{"formula": "Ag4TeO5", "sg": "C2/c", "xc": "GW (G0W0@HSE06)", "quasi-particle pole strength at the valence band top": 0.77, "quasiparticle weight at the conduction band minimum": 0.81}
{"formula": "trigonal La2S2Se", "sg": "P-3m1", "xc": "GW (G0W0@r²SCAN)", "quasi-particle pole strength at the valence band top": 0.77, "quasiparticle weight at the conduction band minimum": 0.79}
{"formula": "CuGa3As2Te2", "sg": "P-4m2", "xc": "GW (G0W0@r²SCAN)", "quasi-particle pole strength at the valence band top": 0.72, "quasiparticle weight at the conduction band minimum": 0.75}
{"formula": "CuAl2O4", "sg": "I41/amd", "xc": "GW (G0W0@r²SCAN)", "quasi-particle pole strength at the valence band top": 0.67, "quasiparticle weight at the conduction band minimum": 0.64}
{"formula": "Zn8Se7S", "sg": "F-43m", "xc": "GW (G0W0@r²SCAN)", "quasi-particle pole strength at the valence band top": 0.78, "quasiparticle weight at the conduction band minimum": 0.81, "computed band gap with SOC [eV]": 2.63}
{"formula": "monoclinic Ag2Ga2S3Se", "sg": "C2", "xc": "GW (G0W0@r²SCAN)", "quasi-particle pole strength at the valence band top": 0.77, "quasiparticle weight at the conduction band minimum": 0.80}